Calculated properties

Crystal, Symmetry, Functional, Smallest principal electron effective mass [m0], me* (DOS) [m0], 300 K effective density of conduction-band states NC [per cm³], Hole effective mass mp* [m0], Smallest eigenvalue of the hole effective mass tensor [m0], Hole density-of-states effective mass [m0]
C6O10N10F2, #14, HSE06, 20, 23, 2.8e+21, 40, 18, 19